## TaAl3 (space group I4/mmm)
r2SCAN meta-GGA results
atomic volume: 15.7 Å³ per atom